First-principles data

Pt7Cu [Fm-3m, No. 225], single silicon impurity atom by r2SCAN (remark: it replaces Pt) → enthalpy of solution at saturation 1.14 eV, volume difference relative to the pure host -3.2 Å³ per solute atom
BiInO4 [P2/c, No. 13], p-type carriers by r2SCAN + spin-orbit coupling (remark: The undoped crystal's own electrons and holes change the coefficient by 10 μV/K or more up to 10¹⁹ per cm³ at 300 K, up to 10²⁰ at 600 K and up to 10²¹ at 900 K, and the second set's often at heavier doping and lower temperature too. Those values, of which some even have their sign reversed, hang on the gap, and on giving electrons and holes the same relaxation time. r2SCAN usually makes a gap too narrow. HSE06 gives these bands a gap of 1.16 eV) → maximum S²σ/τ at 300 K 23 ×10¹⁰ W/(m K² s), maximum S²σ/τ at 600 K 29 ×10¹⁰ W/(m K² s), maximum S²σ/τ at 900 K 27 ×10¹⁰ W/(m K² s)
Tl3Nd2DySe6 [C2/m, No. 12] by r2SCAN+rVV10 → me* 0.78 m_e
NbTcCo [Imma, No. 74] by r2SCAN → magnetic moment 0.00 μB per atom